Computed values

gallium niobate (GaNbO4) (#13), for T = 300 K by r2SCAN → a-axis phonon thermal conductivity κph 8.2 W/(m K), κL,b 5.2 W/(m K), κL,c 9.3 W/(m K)
vanadium(IV) carbonate (V(CO3)2) (#14), for T = 600 K by r2SCAN+U → κ_lat 2.0 W/(m K), phonon thermal conductivity of the isotopically pure crystal 2.0 W/(m K), phonon thermal conductivity for a grain size of 100 nm 1.9 W/(m K), phonon thermal diffusivity Dph 0.66 mm²/s, isochoric heat capacity per unit volume 3.07 MJ/(m³ K), anharmonic phonon linewidth as a percentage of phonon frequency (weighted by heat capacity) 6.7
BiGa2Se4 (P4/nnc), at 300 K by r2SCAN+rVV10 → κ_lat 3.1 W/(m K), phonon thermal conductivity of the isotopically pure crystal 3.1 W/(m K), phonon thermal conductivity for a grain size of 100 nm 1.8 W/(m K), phonon thermal diffusivity Dph 2.1 mm²/s, isochoric heat capacity per unit volume 1.46 MJ/(m³ K), anharmonic phonon linewidth as a percentage of phonon frequency (weighted by heat capacity) 1.3
Cr2(PO4)I (#14), for T = 600 K by r2SCAN+U → a-axis phonon thermal conductivity κph 1.4 W/(m K), κL,b 1.3 W/(m K), κL,c 1.7 W/(m K)
Zn2Sn2As3N (#5), for T = 600 K by r2SCAN → κ_lat 4.5 W/(m K), phonon thermal conductivity of the isotopically pure crystal 4.6 W/(m K), phonon thermal conductivity for a grain size of 100 nm 2.7 W/(m K), phonon thermal diffusivity Dph 2.4 mm²/s, isochoric heat capacity per unit volume 1.86 MJ/(m³ K), anharmonic phonon linewidth as a percentage of phonon frequency (weighted by heat capacity) 2.1
ZrAsO4 (Cm), at 600 K by r2SCAN → κ_lat 2.3 W/(m K), phonon thermal conductivity of the isotopically pure crystal 2.3 W/(m K), phonon thermal conductivity for a grain size of 100 nm 2.0 W/(m K), phonon thermal diffusivity Dph 0.92 mm²/s, isochoric heat capacity per unit volume 2.53 MJ/(m³ K), anharmonic phonon linewidth as a percentage of phonon frequency (weighted by heat capacity) 5.6
Zn2SnS4 (zinc tin sulfide) (#121), for T = 300 K by r2SCAN → κ_lat 10 W/(m K), phonon thermal conductivity of the isotopically pure crystal 10 W/(m K), phonon thermal conductivity for a grain size of 100 nm 4.4 W/(m K), phonon thermal diffusivity Dph 6.0 mm²/s, isochoric heat capacity per unit volume 1.66 MJ/(m³ K), anharmonic phonon linewidth as a percentage of phonon frequency (weighted by heat capacity) 1.2
Nd3Si2S8I (C2/c), at 300 K by r2SCAN → κ_lat 0.98 W/(m K), phonon thermal conductivity of the isotopically pure crystal 0.99 W/(m K), phonon thermal conductivity for a grain size of 100 nm 0.79 W/(m K), phonon thermal diffusivity Dph 0.64 mm²/s, isochoric heat capacity per unit volume 1.52 MJ/(m³ K), anharmonic phonon linewidth as a percentage of phonon frequency (weighted by heat capacity) 2.6